Simulation summary

CrRu₂Ir (Pnma); r2SCAN; ΔE_f: -0.03 eV per atom
rutile SnO₂ (P4₂/mnm), Li_Sn; DD-RSH-CAM (remark: further charges may be stable); double acceptor level (−2/−1) above E_v: 2.93 eV; double acceptor level (−2/−1) below E_c: 1.21 eV; triple acceptor level (−3/−2) above E_v: 3.19 eV; triple acceptor level (−3/−2) below E_c: 0.96 eV
P42/nmc ZrO2(001) on Fm-3m GeTe(110), fit 3; r2SCAN+rVV10; W_sep: 0.428 J m-2; minimum distance across the interface d_min: 2.04 angstrom; interfacial dipole shift: -0.273 eV
Sr₂Zn₂O₂TeS (P3m1); r2SCAN; pressure derivative of the band gap: 38.2 meV/GPa; computed band-gap deformation potential dE_g/d ln V: -2.23 eV; computed a_V (lowest direct gap): -2.23 eV; bulk modulus: 58.4 GPa
BaGa2O4 (Cmc21); r2SCAN; ΔE(VB1–VB2): 0.00 eV
W₃VCrN₅ (R3m), at 1.5 GPa; HSE12s (remark: not the ground state); maximum spin magnetic moment on a single atom: 2.611 μB
VCu3Zn2 (P4/mmm); r2SCAN; a-axis lattice constant: 2.608 angstrom; unit-cell edge length c: 10.94 angstrom; ρ_calc: 8.314 g/cc; nearest-neighbor distance averaged over all atoms: 2.580 angstrom; average distance from V to its 12 nearest neighbors: 2.619 angstrom
Ba3W2O9 (R-3c); r2SCANh; ε(0): 17.1